Computed values

orthorhombic Cu1 Li1 Mn4 Pt2 in C222
functional: DFT-r2SCAN
density of states within about 0.2 eV of the Fermi level: 0.417 states/eV per atom
largest spin moment on one atom: 4.052 μB

B2Al2NP3 in P3m1, +1% uniaxial strain along [11-20], other dimensions held
functional: DFT-PBEsol
density of states within about 0.2 eV of the Fermi level: 0.127 states/eV per atom
energy relative to the unstrained cell: 0.893 meV/atom
uniaxial stress, positive in tension: 2.108 GPa

hexagonal C2 Sb1 Ti4 Zn1 in P-6m2, lattice fixed to that of Ti4AuC2Sb
functional: LAK
density of states within about 0.2 eV of the Fermi level: 0.460 states/eV per atom

orthorhombic Ag1 Cu1 in Pmma, lattice fixed to that of AgAu
functional: DFT-HSE06
density of states within about 0.2 eV of the Fermi level: 0.274 states/eV per atom

β-MoB in Cmcm, (100) surface, 9.4 Å film
functional: DFT-PBEsol
density of states within about 0.2 eV of the Fermi level: 0.562 states/eV per atom

orthorhombic Ga1 Ni1 Zn1 in Amm2
functional: DFT-HSE06
remark: doubtful: the k-mesh, or the interpolation on it, may be too coarse
density of states within about 0.2 eV of the Fermi level: 0.329 states/eV per atom

cubic Cu1 Ga7 in Fm-3m, lattice fixed to that of AgGa7
functional: DFT-HSE06
density of states within about 0.2 eV of the Fermi level: 0.278 states/eV per atom

tetragonal Ag5 Mn2 Sb1 in I4/mmm, lattice fixed to that of Pd5Mn2Sb
functional: r²SCAN+rVV10
density of states within about 0.2 eV of the Fermi level: 0.406 states/eV per atom
largest spin moment on one atom: 4.144 μB

cubic Ba2 Nb1 O6 Zr1 in Fm-3m, under 6 GPa
functional: HSEsol
density of states within about 0.2 eV of the Fermi level: 0.182 states/eV per atom

Sc2ZrN3 in P-3m1
functional: r²SCAN+SOC
density of states within about 0.2 eV of the Fermi level: 0.167 states/eV per atom

rhombohedral Bi1 Ga1 Sn1 Te1 in R3m
functional: LDA (VWN)
density of states within about 0.2 eV of the Fermi level: 0.123 states/eV per atom

tetragonal Ag5 Co4 Nb1 in P4/mmm
functional: DFT-r2SCAN
density of states within about 0.2 eV of the Fermi level: 0.512 states/eV per atom
spin polarisation near the Fermi level: -36.96 %
largest spin moment on one atom: 2.017 μB

trigonal Hf1 Sn1 Te6 Zr1 in P3m1, under biaxial strain of +1.6% in the (11-20) plane
functional: r²SCAN+rVV10
density of states within about 0.2 eV of the Fermi level: 0.200 states/eV per atom
energy relative to the unstrained cell: 2.531 meV/atom
mean in-plane stress, positive in tension: 0.830 GPa

cubic Mo3 Ta1 in Fm-3m
functional: DFT-r2SCAN
density of states within about 0.2 eV of the Fermi level: 0.463 states/eV per atom
mean Fermi velocity: 7.386 10⁵ m/s
shear modulus (Hill average): 111.0 GPa
Young's modulus (Hill average): 291.1 GPa
elastic constant C11: 459.3 GPa
elastic constant C12: 157.5 GPa

cubic Al2 Cu1 Pd1 in Fm-3m
functional: DFT-PBEsol
density of states within about 0.2 eV of the Fermi level: 0.205 states/eV per atom
mean Fermi velocity: 11.96 10⁵ m/s
shear modulus (Hill average): 48.02 GPa
Young's modulus (Hill average): 130.4 GPa
elastic constant C11: 174.6 GPa
elastic constant C12: 142.2 GPa

PbNb2S6 in P-31m
functional: DFT-PBEsol
density of states within about 0.2 eV of the Fermi level: 0.111 states/eV per atom
shear modulus (Hill average): 14.17 GPa
Young's modulus (Hill average): 38.45 GPa
elastic constant C11: 84.33 GPa
elastic constant C12: 60.43 GPa
elastic constant C13: 30.21 GPa

tetragonal B2 Co2 Hf1(100) in I4/mmm, 6.8 Å thick film
functional: DFT-HSE06
density of states within about 0.2 eV of the Fermi level: 0.323 states/eV per atom

rhombohedral C2 Nb2 Zr1 in R-3m
functional: DFT-HSE06
density of states within about 0.2 eV of the Fermi level: 0.203 states/eV per atom

orthorhombic Ta1 W5 in Cmmm
functional: DFT (LDA)
density of states within about 0.2 eV of the Fermi level: 0.376 states/eV per atom
shear modulus (Hill average): 146.0 GPa
Young's modulus (Hill average): 380.9 GPa
Poisson's ratio (Hill average): 0.304
longitudinal speed of sound in a polycrystal: 5.167 km/s
transverse speed of sound in a polycrystal: 2.740 km/s

D022 TaPd3, under biaxial strain of +1% in the (110) plane
functional: DFT-r2SCAN
density of states within about 0.2 eV of the Fermi level: 0.343 states/eV per atom
mean Fermi velocity: 5.527 10⁵ m/s
energy relative to the unstrained cell: 3.952 meV/atom
mean in-plane stress, positive in tension: 4.034 GPa

monoclinic N3 Nb5 V1 in Cm
functional: vdW-DF3-opt2
density of states within about 0.2 eV of the Fermi level: 0.450 states/eV per atom

RuRh2Pt6 in C2/m
functional: r²SCAN+SOC
density of states within about 0.2 eV of the Fermi level: 1.472 states/eV per atom

GeSn9 in R3m, -1.5% biaxial strain in the (0001) plane
functional: DFT-HSE06
density of states within about 0.2 eV of the Fermi level: 0.028 states/eV per atom
energy relative to the unstrained cell: 5.056 meV/atom
mean in-plane stress, positive in tension: -1.636 GPa

ScCuAl4Ge2 in R-3m
functional: r²SCAN+SOC
density of states within about 0.2 eV of the Fermi level: 0.177 states/eV per atom

Lu3TiSn2N2 in P3m1
functional: DFT (LDA)
density of states within about 0.2 eV of the Fermi level: 0.426 states/eV per atom

cubic Cu1 Pt1 Rh1 Ta1 in F-43m
functional: DFT-r2SCAN
density of states within about 0.2 eV of the Fermi level: 0.697 states/eV per atom
mean Fermi velocity: 3.929 10⁵ m/s

tetragonal Co1 Pt5 Zn4 in P4/mmm
functional: r²SCAN+rVV10
remark: doubtful: the run may have ended in a false, metastable or unconverged electronic or spin state
density of states within about 0.2 eV of the Fermi level: 0.317 states/eV per atom
spin polarisation near the Fermi level: -28.82 %
orbital moment of the most magnetic element: 0.110 μB

Sc2PtPdGa2 in P-6m2
functional: DFT (LDA)
density of states within about 0.2 eV of the Fermi level: 0.453 states/eV per atom

Cr3Rh4 in I4/mmm, -3% biaxial strain in the (001) plane
functional: DFT-r2SCAN
density of states within about 0.2 eV of the Fermi level: 0.906 states/eV per atom
energy relative to the unstrained cell: 34.73 meV/atom
mean in-plane stress, positive in tension: -14.56 GPa

Sc5CoGa4 in P4/mmm, -3% biaxial strain in the (001) plane
functional: vdW-DF2
density of states within about 0.2 eV of the Fermi level: 0.493 states/eV per atom
spin polarisation near the Fermi level: -1.09 %
largest spin moment on one atom: 0.768 μB

hexagonal Al1 B1 Cr2 in P63/mmc
functional: HLE17
density of states within about 0.2 eV of the Fermi level: 0.871 states/eV per atom

rhombohedral Ta3 W1 Zr2 in R-3m
functional: rev-vdW-DF2
density of states within about 0.2 eV of the Fermi level: 1.501 states/eV per atom